First-principles data

orthorhombic Nb7C2 [Pmn21, no. 31] by PET-MAD, harmonic, on a structure that the potential relaxed and DFT didn't -> upper edge divided by lower edge of the lowest-frequency gap in the phonon spectrum computed with a machine-learning force field (1 without a gap) 1.94, MLIP zero-point energy E_ZPE 47.2 meV/atom, vibrational entropy at 298 K from a machine-learning potential 244.8 J/(mol K)
57Ta2O5·43Bi2O3 glass by r2SCAN+rVV10 (remark: a learned potential made the glass) -> vibrational entropy S_vib at room temperature 2.86 k_B per atom, vibrational zero-point energy 63.3 meV/atom
rhombohedral Ag6In [R-3, no. 148] by r2SCAN -> energy above the hull (EAH) 50 meV/atom, cohesion energy 2.79 eV/atom, DOS(EF) 0.29 per eV per atom, Sommerfeld parameter γ from the bare DOS at EF 4.76 mJ/(mol K²), volumetric mass density 10 g/cm^3
triclinic Ru2Rh5Pt2 [P-1, no. 2] by r2SCAN -> energy above the hull (EAH) 24 meV/atom, cohesion energy 5.70 eV/atom, DOS(EF) 1.12 per eV per atom, Sommerfeld parameter γ from the bare DOS at EF 23.85 mJ/(mol K²), volumetric mass density 14.59 g/cm^3, formation energy E_f calculated with spin–orbit coupling (SOC) -0.014 eV/atom